DFT results

hybrid DFT (HSE06) predicts that C15H13ClN2O2S [P-1] has a computed Eg of 3.06 eV.
r2SCAN+U predicts that nickel oxide (Ni₆O₇) [No. 2] has a C45 of -3.6 GPa, a C46 of -7.6 GPa and a C56 of 2.5 GPa.
r2SCAN+rVV10 predicts that a neutral O vacancy defect (Vac(O)) (site 1 of 2) in Ba3 Fe2 O5 Te1 [No. 123] (periodic cell with 33 atoms) (remark: not the ground state) has an electronic DOS in a window of about ±0.4 eV centered on the Fermi energy of 0.272 states/eV per atom, an electron spin polarization in an energy window around EF of -38.53 %, a total magnetic moment per cell of 25.26 μB and a maximum site-projected spin moment of 3.693 μB.
CAM-B3LYP predicts that H1 K1 P1 [No. 1] has a computed Eg^dir of 5.589 eV.
r2SCAN+rVV10 gives C2H13NO12Se2U [P-1] a number of electrons in occupied 5f states per U atom of 2.6, a band center ε_5f − E_VBM of occupied U states of -1.32 eV, a number of electrons in occupied 2p states per C atom of 3.1, a band center ε_2p − E_VBM of occupied C states of -3.16 eV, a number of electrons in occupied 2p states per O atom of 4.8 and a band center ε_2p − E_VBM of occupied O states of -2.41 eV.
r2SCAN with HSE06 band edges gives a Se vacancy defect (Vac(Se)) in Be4 Se1 Te3 [No. 115] a no. of unpaired electrons for defect charge +2 of 0.00, a no. of unpaired electrons for defect charge +1 of 1, a no. of unpaired electrons for defect charge 0 of 0.00 and a no. of unpaired electrons for defect charge -2 of 0.00.
r2SCAN+rVV10 predicts that Cs2Hg3I8·H2O [Cm] has a zz component of the Cs electric-field-gradient tensor in its principal axis system of -4.57 ×10²¹ V/m², a η of the EFG at Cs of 0.57, a magnitude of the Cs quadrupole coupling constant of 0.379 MHz, a highest NQR transition frequency for Cs of 0.079 MHz, a zz component of the O electric-field-gradient tensor in its principal axis system of -15.2 ×10²¹ V/m² and a η of the EFG at O of 0.80.
r2SCAN+rVV10 gives W3MoTe6Se2 [P-6m2] an in-plane (ab) electron effective mass of 0.45 m0.
r2SCAN+rVV10 with HSE06 band edges predicts that interstitial H in NbSe2Cl2 [P-1] has a zero-phonon line energy E_ZPL for capture of an electron by the defect with charge 0 of 1.05 eV, a structural relaxation energy after a defect of charge 0 captures an electron of 0.30 eV, an average phonon energy for electron capture in charge state 0 of 40 meV, a lower bound on the electron–phonon coupling strength (Huang–Rhys S) for electron capture at defect charge 0 of 7.4, a classical electron capture barrier for charge state 0 of 0.47 eV and an emission peak energy for radiative electron capture in charge state 0 of 0.75 eV.
DFT (r2SCAN) gives WFe2Ni9 [P4/mmm] a number of electrons in occupied 5d states per W atom of 5.1, an occupied W 5d band centre relative to EF of -4.10 eV, a number of electrons in occupied 3d states per Fe atom of 6.5, an occupied Fe 3d band centre relative to EF of -3.95 eV, a number of electrons in occupied 3d states per Ni atom of 8.8 and an occupied Ni 3d band centre relative to EF of -2.53 eV.
In the lab, GaTe (monoclinic, C2/m) at ambient pressure shows a density of 5.44 g/cm³. DFT (r2SCAN) predicts that rock-salt GaTe (under an applied pressure of 6 GPa) has a cell length a of 5.689 angstrom, a density of 7.120 g/cm3, an average distance from each atom to its closest neighbor of 2.844 angstrom, a minimum first-shell coordination distance d_min of Ga of 2.844 angstrom, a d_max from Ga to its first coordination shell of 2.844 angstrom and a relative volume variation of -8.536 %.
optB88-vdW gives bismuth selenide (Bi₁₆Se₃) [No. 166] a ΔHf of -0.09 eV atom⁻¹.
r2SCAN+rVV10 predicts that a fcc Cu (100)/cubic MgSe₂ (100) junction (remark: this method failed a lab check: work of separation) has an ideal work of separation (W_sep) of 1.50 J m-2.
DFT (r2SCAN) gives TaRu₃ intermetallic [No. 221] a cell length a of 3.872 angstrom, a density of 13.85 g/cm3, an average distance from each atom to its closest neighbor of 2.738 angstrom and an average distance from Ru to its 12 nearest neighbors of 2.738 angstrom.
DFT (r2SCAN) gives copper tantalum oxide (Cu₃Ta₇O₁₉) [No. 176] (NSP calculation) a ΔHf of -2.67 eV atom⁻¹.
hybrid DFT (HSE06) predicts that CaZn2O3 [Immm] (at 20 GPa) has a computed Eg of 3.29 eV.